First-principles data

compound	symmetry	case	functional	remark	result
Li3AuS2	Ibam	holes	r2SCAN+SOC	-	maximum power factor divided by relaxation time at 300 K 9.9 ×10¹⁰ W/(m K² s); maximum power factor divided by relaxation time at 600 K 24 ×10¹⁰ W/(m K² s); maximum power factor divided by relaxation time at 900 K 34 ×10¹⁰ W/(m K² s)
SrAuScTe3	P2_1/m	-	r2SCAN+SOC	The undoped crystal's own electrons and holes change the coefficient by 10 μV/K or more up to 10¹⁹ per cm³ at 600 K and up to 10¹⁹ at 900 K, and the second set's often at heavier doping and lower temperature too. Those values hang on the gap, and on giving electrons and holes the same relaxation time. r2SCAN usually makes a gap too narrow. HSE06 gives these bands a gap of 0.57 eV	intrinsic σ/τ at 300 K 0.015 ×10¹⁸ per Ω m s; intrinsic σ/τ at 600 K 0.36 ×10¹⁸ per Ω m s; intrinsic σ/τ at 900 K 1.3 ×10¹⁸ per Ω m s
Ca2SnO2S2	C2/m	-	r2SCAN	-	minimum Sn–O interatomic distance 2.00 Å; minimum Ca–O interatomic distance 2.27 Å; minimum Sn–S interatomic distance 2.61 Å
Hf3GaN2	Immm	-	PBEsol	-	volume per atom 14 Å3/atom
YMn4C4(1 3 0)	I4/m	-	r2SCAN	-	E_surf 1.6 J/m2
SrGa2O4	P21/m	-	SevenNet-0 (machine-learned potential)	-	Hill-averaged shear modulus G_H 57.16 GPa; E_VRH 148.5 GPa; Poisson's ratio from the Hill-averaged bulk and shear moduli 0.299; longitudinal wave speed c_L in a polycrystal 6.028 km s⁻¹; transverse acoustic velocity v_T in polycrystalline form 3.228 km s⁻¹; Θ_D (elastic) 461.4 K
NbVPt2	P4/mmm	-	r2SCAN+rVV10	-	DOS near E_F (about ±0.2 eV) 0.586 states/eV per atom; mean carrier speed at the Fermi energy 5.279 10⁵ m/s
NbPdSi	Pnma	+2% biaxial strain in the (001) plane, other dimensions held	HSE12	-	DOS near E_F (about ±0.4 eV) 0.380 states/eV per atom; E(ε) − E(0) 16.81 meV atom⁻¹; mean in-plane stress σ_∥ (positive = tensile) 8.684 GPa
LaY2Co4Ga2	C2/m	ε_[001] = +0.75%, uniaxial	PBEsol	-	magnetization M 0.1 μB/atom
TiTa5Mn4	P4/mmm	-	r2SCAN	-	400–700 nm absorption cross section per volume of a sphere in water in the small-particle limit 8.2 μm²/μm³; 700–1350 nm absorption cross section per volume of a sphere in water in the small-particle limit 3.5 μm²/μm³
SrPdIn5	P4/mmm	-	r2SCAN	-	principal component of the electric field gradient at the strontium site 0.97 ×10²¹ V/m²; EFG asymmetry (Sr) 0.00; Sr quadrupolar coupling magnitude 7.13 MHz; Sr NQR frequency ν_NQR (highest line) 1.19 MHz; principal component of the electric field gradient at the palladium site -0.72 ×10²¹ V/m²; EFG asymmetry (Pd) 0.00
potassium difluoroiodate (KIO2F2)	Pca2_1	-	r2SCAN	signs depend on the cell's orientation	Pockels tensor component r33 (electronic part) 3.35 pm/V; Pockels tensor component r42 (electronic part) 0.55 pm/V; Pockels tensor component r13 (electronic part) 0.06 pm/V; Pockels tensor component r23 (electronic part) 0.59 pm/V; Pockels tensor component r51 (electronic part) 0.06 pm/V
Ca2MgRhO6	R-3	-	SevenNet-l3i5 (machine-learned potential)	-	minimum optical phonon frequency ω_min at the Γ point (imaginary modes negative) -57.35 cm-1
BeNiGe2O6	C2/c	-	HSE06	-	largest unsigned sphere-projected magnetic moment among nickel sites 1.72 μ_B
Ce2Te4O11	C2/c	-	r2SCAN+U shifted to the HSE06 gap	-	threshold energy for direct absorption of 1 per micrometer 3.15 eV; calculated optical absorption onset relative to E_g 0.12 eV; threshold energy for direct absorption of 10 per micrometer 5.63 eV; absorption coefficient at 589 nm from direct transitions 0.00 per μm; η_max of an ideal 0.5 μm thick solar cell (direct transitions only) 2.3 %
monoclinic Sr2CaWO6	-	-	r2SCAN	-	principal component of the electric field gradient at the strontium site -4.49 ×10²¹ V/m²; EFG asymmetry (Sr) 0.18; Sr quadrupolar coupling magnitude 33.1 MHz; Sr NQR frequency ν_NQR (highest line) 5.50 MHz; principal component of the electric field gradient at the calcium site 0.60 ×10²¹ V/m²; EFG asymmetry (Ca) 0.69
Cu3GaAl2Se6	C2	-	r2SCAN+SOC	The undoped crystal's own electrons and holes change the coefficient by 10 μV/K or more up to 10¹⁸ per cm³ at 900 K, and the second set's often at heavier doping and lower temperature too. Those values hang on the gap, and on giving electrons and holes the same relaxation time. r2SCAN usually makes a gap too narrow. HSE06 gives these bands a gap of 1.87 eV	intrinsic carrier density at 600 K 4.9e+14 cm⁻³; intrinsic carrier density at 900 K 4.2e+16 cm⁻³